CsCl-type GdZn
functional: r²SCAN
unit cell volume: 46.06 Å³
number of atoms in the cell: 2
volume per atom: 23.03 Å³

C6H11NO5 in P1
functional: rVV10
unit cell volume: 185.7 Å³
number of formula units Z: 1
volume per atom: 8.073 Å³

Hf2O in P-3m1
functional: mBEEF
unit cell volume (3 atoms): 44.78 Å³

ε-FeSi in P2_13
functional: MACE-MPA-0 (machine-learned potential)
unit cell volume: 85.96 Å³
number of atoms in the cell: 8

Ti8N in P4_2/mnm
functional: HISS
unit cell volume (18 atoms): 280.5 Å³
volume per atom: 15.58 Å³

Ti3GeO in Cmcm
functional: SevenNet-l3i5 (machine-learned potential)
unit cell volume (Z = 4): 266.1 Å³
volume per atom: 13.30 Å³

SrCuTeF in P4/nmm
functional: r²SCAN
unit cell volume: 165.5 Å³
number of formula units Z: 2

ZnHfN in Pmma
functional: r²SCAN
unit cell volume (78 atoms): 971.1 Å³

Bi2SSeTe in R3m
functional: PBE+D3(BJ)
unit cell volume (hexagonal axes): 430.1 Å³
number of formula units Z: 3

Ti3Pt5 in P2/m
functional: r²SCAN
unit cell volume (8 atoms): 122.0 Å³

wurtzite InP
functional: GGA-PBE
unit cell volume: 105.8 Å³
number of formula units Z: 2

Na4MoFe2As4 in I-42m
functional: r²SCAN+rVV10
unit cell volume: 451.7 Å³
number of formula units Z: 2

MgAgPdAu in Pmmm
functional: GGA-PBEsol
unit cell volume: 64.03 Å³
number of atoms in the cell: 4
volume per atom: 16.01 Å³

NaLa2TlSe3S in Pm
functional: PET-MAD-S 1.6 (machine-learned potential)
unit cell volume (Z = 1): 240.0 Å³

Hf3Nb2N4 in R-3m
functional: r²SCAN
unit cell volume (hexagonal axes): 332.4 Å³
number of atoms in the cell: 27
volume per atom: 12.31 Å³

Ag2PtCl2F4 in C2/m
functional: r²SCAN
unit cell volume: 287.3 Å³
number of atoms in the cell: 18
volume per atom: 15.96 Å³

Sr4RhNbO8 in C2/m
functional: r²SCAN
unit cell volume: 397.1 Å³
number of atoms in the cell: 28

MoWV8 in P-1
functional: HSE
unit cell volume: 135.5 Å³
number of atoms in the cell: 10

Ag2Bi2ZrO4Se2 in I4/mmm
functional: r²SCAN
unit cell volume (Z = 2): 365.9 Å³

LaZn2Ge2 in P-3m1
functional: LDA
unit cell volume (Z = 1): 103.8 Å³

Dy2Mg2AuGe3 in P63/mmc
functional: r²SCAN
unit cell volume (16 atoms): 354.7 Å³

KMgInSb2 in Cmme
functional: r²SCAN+rVV10
unit cell volume (Z = 4): 647.2 Å³

Hf2TiTe3H6 in Cm
functional: vdW-DF-C09
unit cell volume: 313.5 Å³
number of formula units Z: 2

NaTaOCl4 in C2
functional: rVV10
unit cell volume: 315.7 Å³
number of atoms in the cell: 14

Y5InAl4 in P4/mmm
functional: GGA-PBEsol
unit cell volume: 231.8 Å³
number of formula units Z: 1

CuAl4 in R-3m
functional: r²SCAN
unit cell volume (hexagonal axes, Z = 3): 223.9 Å³

Sc4Ni3Zn in P4/mmm
functional: r²SCAN
unit cell volume: 130.2 Å³
number of formula units Z: 1

TaOF3 in Cmcm
functional: r²SCAN+rVV10
unit cell volume (Z = 4): 255.8 Å³

hexagonal FeTe
functional: MACE-MPA-0 (machine-learned potential)
unit cell volume: 73.99 Å³
number of formula units Z: 2
volume per atom: 18.50 Å³

Nb2MoRu4Ir in P4/mmm
functional: r²SCAN
unit cell volume (Z = 1): 119.0 Å³

Cs7Fe4F15 in P2_1/c
functional: r²SCAN+U
unit cell volume (Z = 2): 1028 Å³

Y12Pd2Tl3 in I4/mmm
functional: r²SCAN
unit cell volume (Z = 2): 978.2 Å³